Calculated properties

## BeGa2I4 (P2_1)
r2SCAN meta-GGA results
total magnetic moment per atom: 0.00 μ_B/atom

## copper (Fm-3m), 12 GPa
DFT (PBEsol) results
electron-phonon coupling strength λ: 0.105
mean free path of electrons at 300 K: 45.90 nm
experiment: Cu (Fm-3m) at ambient pressure: electron–phonon coupling constant = 0.08 (femtosecond pump-probe reflectivity)